1. ScAuZnAl (F-43m): r2SCAN hull distance 65 meV/atom, atomisation energy per atom 3.70 eV/atom, DOS at E_F 0.26 per eV per atom, unrenormalised electronic heat capacity coefficient 2.44 mJ/(mol K²), calculated density 8.24 g/cm³, DFT+SOC formation energy -0.587 eV/atom
2. Al4Cu3Co (P4/mmm): r2SCAN hull distance 21 meV/atom, atomisation energy per atom 4.15 eV/atom, DOS at E_F 0.16 per eV per atom, unrenormalised electronic heat capacity coefficient 3.12 mJ/(mol K²), calculated density 5.93 g/cm³
3. LaScNi2As2 (P-3m1): r2SCAN hull distance 47 meV/atom, atomisation energy per atom 4.95 eV/atom, DOS at E_F 0.28 per eV per atom, unrenormalised electronic heat capacity coefficient 3.90 mJ/(mol K²), calculated density 6.95 g/cm³
4. RhZr4Sc (C2/m): r2SCAN hull distance 94 meV/atom, atomisation energy per atom 5.64 eV/atom, DOS at E_F 0.73 per eV per atom, unrenormalised electronic heat capacity coefficient 10.26 mJ/(mol K²), calculated density 6.70 g/cm³
5. Sn2PaTl2S6 (C2/m): r2SCAN+rVV10 hull distance 51 meV/atom, atomisation energy per atom 4.23 eV/atom, DOS at E_F 0.47 per eV per atom, unrenormalised electronic heat capacity coefficient 12.1 mJ/(mol K²), calculated density 5.77 g/cm³, DFT+SOC formation energy -0.841 eV/atom
6. Ba3Ag3In8 (C2/m): r2SCAN hull distance 79 meV/atom, atomisation energy per atom 2.82 eV/atom, DOS at E_F 0.49 per eV per atom, unrenormalised electronic heat capacity coefficient 16.0 mJ/(mol K²), calculated density 7.07 g/cm³
7. rock-salt TmAs: r2SCAN hull distance 0.0 meV/atom, DOS at E_F 0.08 per eV per atom, unrenormalised electronic heat capacity coefficient 0.38 mJ/(mol K²), calculated density 8.66 g/cm³
8. Pd6Mg2P (Immm): r2SCAN hull distance 23 meV/atom, atomisation energy per atom 4.10 eV/atom, DOS at E_F 0.44 per eV per atom, unrenormalised electronic heat capacity coefficient 9.36 mJ/(mol K²), calculated density 8.30 g/cm³
9. SrCuIn (P21/m): r2SCAN hull distance 63 meV/atom, atomisation energy per atom 3.01 eV/atom, DOS at E_F 0.54 per eV per atom, unrenormalised electronic heat capacity coefficient 3.81 mJ/(mol K²), calculated density 5.50 g/cm³
10. Pd2LaSr2 (P4/mbm): r2SCAN hull distance 93 meV/atom, atomisation energy per atom 3.67 eV/atom, DOS at E_F 0.72 per eV per atom, unrenormalised electronic heat capacity coefficient 8.55 mJ/(mol K²), calculated density 6.01 g/cm³
11. ordered Hf0.75Ti0.25Al2 (R3m): r2SCAN hull distance 26 meV/atom, atomisation energy per atom 4.85 eV/atom, DOS at E_F 0.23 per eV per atom, unrenormalised electronic heat capacity coefficient 1.62 mJ/(mol K²), calculated density 6.58 g/cm³, DFT+SOC formation energy -0.476 eV/atom
12. Hf3VMn8 (P3m1): r2SCAN hull distance 49 meV/atom, atomisation energy per atom 4.27 eV/atom, DOS at E_F 0.47 per eV per atom, unrenormalised electronic heat capacity coefficient 13.2 mJ/(mol K²), calculated density 9.20 g/cm³, DFT+SOC formation energy -0.138 eV/atom
13. Ga3RhScY2Ge2 (Amm2): r2SCAN hull distance 4 meV/atom, atomisation energy per atom 4.65 eV/atom, DOS at E_F 0.25 per eV per atom, unrenormalised electronic heat capacity coefficient 5.22 mJ/(mol K²), calculated density 6.69 g/cm³
14. MoPt2-type Ni2V: r2SCAN hull distance 0.0 meV/atom, atomisation energy per atom 4.88 eV/atom, DOS at E_F 0.82 per eV per atom, unrenormalised electronic heat capacity coefficient 5.82 mJ/(mol K²), calculated density 8.39 g/cm³
15. Pd2ZrHf2 (P4/mbm): r2SCAN hull distance 68 meV/atom, atomisation energy per atom 5.84 eV/atom, DOS at E_F 0.76 per eV per atom, unrenormalised electronic heat capacity coefficient 8.90 mJ/(mol K²), calculated density 11.31 g/cm³, DFT+SOC formation energy -0.515 eV/atom
16. Nb2Ti2Hf (P2_1/m): r2SCAN hull distance 87 meV/atom, atomisation energy per atom 5.64 eV/atom, DOS at E_F 0.93 per eV per atom, unrenormalised electronic heat capacity coefficient 10.95 mJ/(mol K²), calculated density 8.23 g/cm³, DFT+SOC formation energy 0.073 eV/atom